{"compound": "YOBr", "space_group": "P4/nmm", "system": "temperature: 300", "method": "r2SCAN+rVV10", "lattice thermal conductivity along the most conductive direction at 300 K (dispersion-corrected r2SCAN) [W/(m·K)]": 8.3, "average LTC at 300 K excluding isotope scattering, from r2SCAN Boltzmann transport calculations [W/(m·K)]": 5.97, "proportion of heat-carrying phonon scattering due to four-phonon interactions in an r2SCAN BTE calculation at 300 K [%]": 11, "phonon mean free path at 50% cumulative lattice thermal conductivity at 300 K (BTE, r2SCAN) [nm]": 9.9}